Computed values

GaAl3N3As (space group Amm2, orthorhombic); PET-OMat-S (machine-learned potential); unit cell volume (Z = 2): 215.1 Å³; volume per atom: 13.45 Å³
Ti2CrCo (space group Fm-3m, cubic); DFT-r2SCAN (remark: doubtful); unit cell volume (16 atoms): 224.7 Å³
K2CoP4O12 (space group Cc, monoclinic); r2SCAN+U; unit cell volume: 1044 Å³; number of formula units Z: 4
LaO(OH) (space group Pnma, orthorhombic); r2SCAN+rVV10; unit cell volume (Z = 4): 209.1 Å³; volume per atom: 13.07 Å³
C26H12Se8 (space group P-1, triclinic); rVV10; unit cell volume (92 atoms): 1253 Å³
La2Ta2O5Se2 (space group I4/mmm, tetragonal); DFT-PBEsol; unit cell volume (22 atoms): 380.1 Å³
MgMn2P2 (space group P-4m2, tetragonal); r2SCAN+rVV10; unit cell volume: 96.55 Å³; number of atoms in the cell: 5
Ba6Re2ON6 (space group R-3, rhombohedral); DFT-r2SCAN; unit cell volume (hexagonal axes): 997.2 Å³; number of atoms in the cell: 45
Sr2PtZn (space group R3m); PET-OMat-S (machine-learned potential); unit cell volume (hexagonal axes, 12 atoms): 411.9 Å³; volume per atom: 34.32 Å³
YAgSTe (space group C2/m, monoclinic); DFT-r2SCAN; unit cell volume: 412.5 Å³; number of atoms in the cell: 16
NbTi3C2Si2 (space group Pmm2, orthorhombic); SOGGA; unit cell volume: 107.0 Å³; number of formula units Z: 1
tetragonal LiYO2 (space group I41/amd); DFT-r2SCAN; unit cell volume (16 atoms): 204.2 Å³; volume per atom: 12.76 Å³
Ti6GaC3 (space group P2_1/m, monoclinic); DFT-r2SCAN; unit cell volume: 262.8 Å³; number of formula units Z: 2
Sr8Ni8O23 (space group Pm, monoclinic); r2SCAN+U; unit cell volume (Z = 1): 483.6 Å³; volume per atom: 12.40 Å³
cerussite (PbCO3) (space group Pnma, orthorhombic); WC; unit cell volume: 266.3 Å³; number of formula units Z: 4
Mg6CuGa2 (space group P-62m, hexagonal); SevenNet-l3i5 (machine-learned potential); unit cell volume (Z = 1): 175.8 Å³